formula, space group, theory, result
C13H10Br2N2O, P21212, r²SCAN+rVV10, conventional cell volume (56 atoms) 620.5 Å³
Ag2CaS4W, P-1, r2SCAN meta-GGA, volume of the conventional unit cell 1330 Å³; number of formula units Z 8; volume per atom 20.78 Å³